Co3Si2Sr [P6/mmm]
functional: DFT (r2SCAN)
ratio of absorption cross-section to particle volume for a small sphere suspended in water at wavelengths of 400 to 700 nm: 25 μm²/μm³
ratio of absorption cross-section to particle volume for a small sphere suspended in water at wavelengths of 700 to 1350 nm: 6.0 μm²/μm³

Be2Cd2SeTe3 [Amm2]
functional: PET-OMat-S (machine-learned potential)
min. optical phonon freq. at Γ (imag. as negative): 36.36 cm-1
Tr(κ_L)/3 at 300 K: 5.779 W m-1 K-1
isotopically pure lattice thermal conductivity κ_pure at 300 K, averaged over x, y and z: 5.962 W m-1 K-1